Formula, Space group, Case, Functional, Result, experiment
copper(II) selenide (CuSe), "R3m, no. 160", -, PBEsol+DMFT, Sommerfeld coefficient γ 3.244 mJ/(mol K²), -
Co₃AlY₂, "R3̄m, no. 166", same cell size and shape as Y₂FeCo₃, PBEsol+DMFT, Sommerfeld coefficient γ 17.220 mJ/(mol K²), -
InHg₂AgTe₄, "I4̄2m, no. 121", -, DFT (r2SCAN), minimum optical phonon frequency ω_min at the Γ point (imaginary modes negative) 23.18 cm-1; average linear CTE at 300 K 6.290 ×10⁻⁶ K⁻¹; mode-averaged Grüneisen parameter at T = 300 K 0.662; heat capacity at 300 K under constant pressure 196.24 J/(mol K); standard entropy at 298.15 K 408.72 J/(mol K), -
VGa4, Im-3m, -, PBEsol+DMFT, Sommerfeld coefficient γ 12.880 mJ/(mol K²), -
PbSrBa, "F4̄3m, no. 216", -, PET-OMAD-S (machine-learned potential), minimum optical phonon frequency ω_min at the Γ point (imaginary modes negative) 77.21 cm-1; average linear CTE at 300 K 28.50 ×10⁻⁶ K⁻¹; mode-averaged Grüneisen parameter at T = 300 K 1.814; heat capacity at 300 K under constant pressure 77.58 J/(mol K); standard entropy at 298.15 K 165.21 J/(mol K), -
NdOF, Pnma, -, DFT (r2SCAN), vibrational entropy at 50 K 6.0 J/(mol K); vibrational entropy at 100 K 21.3 J/(mol K); vibrational entropy at 200 K 51.6 J/(mol K); vibrational entropy at 298 K 75.3 J/(mol K); vibrational entropy at 600 K 123.0 J/(mol K); vibrational entropy at 1000 K 160.2 J/(mol K), -
Mn₂CrSi, "Fm3̄m, no. 225", "(110) surface, 5.9 Å slab", PBEsol+DMFT, Sommerfeld coefficient γ 31.172 mJ/(mol K²), -
MoTi₄N₂, "I4/mmm, no. 139", -, "r2SCAN, harmonic", "ω_upper/ω_lower of the lowest phonon gap (r2SCAN, 1 if none) 1.34; zero-point energy (ZPE) calculated with r2SCAN 58.3 meV/atom; vibrational entropy S_vib at 298 K (r2SCAN) 141.4 J/(mol K)", -
Ta₇Si, "C2/m, no. 12", -, "PET-MAD, harmonic, at constant volume, on a structure that the potential relaxed and DFT didn't", MLIP harmonic CV(298 K) 188.8 J/(mol K), -
Rh₂Ir₃, "I4/mmm, no. 139", -, PBEsol+DMFT, Sommerfeld coefficient γ 14.405 mJ/(mol K²), -
ZnPdSrSb₂, "P4/nmm, no. 129", -, DFT (r2SCAN), energy above the ground-state hull 43 meV/atom; cohesive energy (E_coh) 3.18 eV per atom; DOS(EF) 0.20 per eV per atom; Sommerfeld constant without mass enhancement 2.35 mJ/(mol K²); ρ_calc 6.89 g/cm³; ΔHf (incl. SOC) -0.687 eV per atom, -
WC-type ZrSe, -, -, DFT (r2SCAN), energy above the ground-state hull 0.0 meV/atom; cohesive energy (E_coh) 5.66 eV per atom; DOS(EF) 0.08 per eV per atom; Sommerfeld constant without mass enhancement 0.38 mJ/(mol K²); ρ_calc 7.02 g/cm³, -
La₂OSeF₂, "P6₃/m, no. 176", -, DFT (r2SCAN), Cv(50 K) 33.6 J/(mol K); Cv(100 K) 79.2 J/(mol K); Cv(200 K) 121.2 J/(mol K); Cv(298 K) 135.0 J/(mol K); Cv(600 K) 145.8 J/(mol K); Cv(1000 K) 148.2 J/(mol K), -
LaBa₄O₅, "I4, no. 79", -, DFT (r2SCAN), energy above the ground-state hull 28 meV/atom; cohesive energy (E_coh) 5.46 eV per atom; DOS(EF) 0.21 per eV per atom; Sommerfeld constant without mass enhancement 5.0 mJ/(mol K²); ρ_calc 6.29 g/cm³, -
ordered LaGe₁.₅Si₀.₅, "Pmm2, no. 25", -, DFT (r2SCAN), energy above the ground-state hull 64 meV/atom; cohesive energy (E_coh) 4.72 eV per atom; DOS(EF) 0.54 per eV per atom; Sommerfeld constant without mass enhancement 3.81 mJ/(mol K²); ρ_calc 6.14 g/cm³, -
silica (SiO2), "C222₁, no. 20", at a pressure of 6 GPa, PET-OMAD-S (machine-learned potential), minimum optical phonon frequency ω_min at the Γ point (imaginary modes negative) 55.20 cm-1; average linear CTE at 300 K 2.686 ×10⁻⁶ K⁻¹; mode-averaged Grüneisen parameter at T = 300 K 0.189; heat capacity at 300 K under constant pressure 44.46 J/(mol K); standard entropy at 298.15 K 43.62 J/(mol K), "SiO2 (amorphous) at ambient pressure: linear thermal expansion coefficient = 0.5 10⁻⁶/K (298 K); SiO2 (quartz, P3121) at ambient pressure: heat capacity = 42.6 J/(mol K), standard entropy = 41.4 J/(mol K) (298 K, calorimetry); SiO2 (α) at ambient pressure: Grüneisen parameter = 0.7"
Zr3O, R32, -, DFT (r2SCAN), heat capacity at constant pressure (T = 300 K) 91.2 J/(mol K); specific heat c at T = 300 K 0.315 J/g·K; electronic heat capacity 1.6 J/(mol K), -
LiCoN, Pmn21, "+4.5% biaxial strain in the (010) plane, other dimensions held", PBEsol+DMFT, Sommerfeld coefficient γ 8.121 mJ/(mol K²), -
CuCa₂Ge₃, "P6/mmm, no. 191", -, DFT (r2SCAN), energy above the ground-state hull 10 meV/atom; cohesive energy (E_coh) 3.87 eV per atom; DOS(EF) 0.26 per eV per atom; Sommerfeld constant without mass enhancement 3.66 mJ/(mol K²); ρ_calc 4.67 g/cm³, -
GaTi₂HfC, "P4/mmm, no. 123", -, DFT (r2SCAN), energy above the ground-state hull 109 meV/atom; cohesive energy (E_coh) 5.89 eV per atom; DOS(EF) 0.53 per eV per atom; Sommerfeld constant without mass enhancement 6.20 mJ/(mol K²); ρ_calc 7.69 g/cm³; ΔHf (incl. SOC) -0.653 eV per atom, -
tetragonal IrV, -, -, PBEsol+DMFT, Sommerfeld coefficient γ 6.674 mJ/(mol K²), -
VFeAsO₆, "P4₂nm, no. 102", -, r2SCAN+U, Cv(50 K) 10.8 J/(mol K); Cv(100 K) 46.8 J/(mol K); Cv(200 K) 117.9 J/(mol K); Cv(298 K) 159.3 J/(mol K); Cv(600 K) 204.3 J/(mol K); Cv(1000 K) 216.9 J/(mol K), -
K2Pt(CN)6, P-31m, -, DFT (r2SCAN), vibrational entropy at 50 K 60 J/(mol K); vibrational entropy at 100 K 142 J/(mol K); vibrational entropy at 200 K 278 J/(mol K); vibrational entropy at 298 K 380 J/(mol K); vibrational entropy at 600 K 588 J/(mol K); vibrational entropy at 1000 K 756 J/(mol K), -
melilite-type MgSr₂Ge₂O₇, -, -, DFT (r2SCAN), Cv(50 K) 48 J/(mol K); Cv(100 K) 110 J/(mol K); Cv(200 K) 186 J/(mol K); Cv(298 K) 227 J/(mol K); Cv(600 K) 275 J/(mol K); Cv(1000 K) 290 J/(mol K), -